Calculated properties

crystal; symmetry; functional; largest principal value of Z*(Nb) [e]; greatest of the three principal refractive indices
NbOI2; C2; derived from perturbation theory for the dielectric response (r2SCAN); 8.38; 2.95